Calculated properties

HSE06 + SOC gives holes in SrBi2ZrO6 [R3] (remark: The holes are so heavy that they may hop rather than move in bands, which the calculation assumes) a maximum power factor divided by relaxation time at 300 K of 12 ×10¹⁰ W/(m K² s), a maximum power factor divided by relaxation time at 600 K of 9.6 ×10¹⁰ W/(m K² s) and a maximum power factor divided by relaxation time at 900 K of 7.8 ×10¹⁰ W/(m K² s).